Computed values

Rb2CrSe3 in Cmcm | r2SCAN+rVV10 | nearest-neighbour bond length d(Cr–Se): 2.32 Å | nearest-neighbour bond length d(Rb–Se): 3.40 Å